DFT results

Within HSE06+D3(BJ), Au3SF2 in Immm (+0.8% uniaxial strain along [100]) is found to have a lowest optical phonon at the zone centre (negative if imaginary) of -90.51 cm⁻¹.